Computed values

We ran DD-RSH-CAM on a magnesium atom occupying an indium lattice site (MgIn) in wolframite indium niobate and found that its ZPL (e⁻ capture at q = 0) is 4.04 eV, its relaxation energy for electron capture in charge state 0 is 1.69 eV, its mean energy of the phonons coupled to electron capture by a center of charge 0 is 54 meV, its lower-bound estimate of the Huang–Rhys parameter S for electron trapping in charge state 0 is 31.2, its classical barrier height E_b for radiationless electron capture at defect charge 0 is 0.82 eV and its emission peak energy for radiative electron capture in charge state 0 is 2.35 eV.

We ran r2SCAN+rVV10 with HSE06 band edges on O on Cl's site in Be2Te7Cl6 in Pnnm (site 8h at 0.14 0.15 0.15) and found that its ZPL (e⁻ capture at q = 0) is 1.11 eV, its relaxation energy for electron capture in charge state 0 is 0.34 eV, its mean energy of the phonons coupled to electron capture by a center of charge 0 is 42 meV, its classical barrier height E_b for radiationless electron capture at defect charge 0 is 0.43 eV, its emission peak energy for radiative electron capture in charge state 0 is 0.77 eV and its emission linewidth at 300 K for electron capture by the 0 charge state is 0.34 eV.

When interstitial H in fergusonite LuNbO4 in C2/c is calculated with r2SCAN with HSE06 band edges, the zero-phonon line energy E_ZPL for capture of a hole by the defect with charge -1 is 3.77 eV, the relaxation energy for hole capture in charge state -1 is 2.38 eV, the vertical emission energy for radiative hole capture by the -1 state is 1.39 eV and the free-to-bound emission linewidth at 300 K (hole capture in charge state -1) is 0.93 eV.

When a cadmium atom occupying a tin lattice site (CdSn) in cassiterite (tin dioxide) is calculated with DD-RSH-CAM (remark: further charges may be stable), the ZPL (e⁻ capture at q = -1) is 2.18 eV, the relaxation energy for electron capture in charge state -1 is 0.66 eV, the mean energy of the phonons coupled to electron capture by a center of charge -1 is 66 meV, the lower-bound estimate of the Huang–Rhys parameter S for electron trapping in charge state -1 is 10.0, the classical barrier height E_b for radiationless electron capture at defect charge -1 is 0.87 eV and the emission peak energy for radiative electron capture in charge state -1 is 1.52 eV.